Calculated properties

At the r²SCAN + spin-orbit coupling level, Cd₂Si₂AsP₃ in #5 shows an electrical conductivity per relaxation time σ/τ of the undoped material at 900 K of 0.00044 ×10¹⁸ per Ω m s.